MACE-MPA-0 (machine-learned potential) gives PbCdS2 (space group P3m1) a unit-cell volume of 123.1 Å³ and a number of formula units Z of 1.